Calculated properties

Compound  Space group  Method  Cell volume per atom [Å³ per atom]
KCaBi  P4/nmm  MS1  42
trigonal Mn₈TaTi₃  P3m1  r²SCAN  14